- ordered Bi₂Te₂.₅S₀.₅ [Cm, No. 8]: r²SCAN+rVV10 and r²SCAN directionally averaged high-frequency permittivity 22.24